{"formula": "Sc3IrPt2", "sg": "C2/m, #12", "xc": "PET-OMAD-S (machine-learned potential)", "cell volume (12 atoms) [Å³]": 203.2}